neodymium orthoferrite (NdFeO<sub>3</sub>) / r2SCANh / volume of the unit cell (20 atoms) 236.4 Å³ / volume per atom 11.82 Å³
Li<sub>3</sub>Ge<sub>2</sub> (P4/mbm, no. 127) / DFT (PBE) / volume of the unit cell 171.5 Å³ / number of formula units Z 2 / volume per atom 17.15 Å³
LiSbBr<sub>4</sub> (P2/m, no. 10) / r2SCAN+rVV10 / volume of the unit cell (Z = 1) 173.5 Å³
PdCu3 (I4/mmm) / DFT-LDA / volume of the unit cell 94.77 Å³ / number of formula units Z 2